{"compound": "cubic Li2BaSrH6", "space_group": "No. 225", "method": "derived from G0W0 with the Bethe-Salpeter equation (from r²SCAN)", "calculated mismatch between the optical gap and 5.2 eV [eV]": 1.26}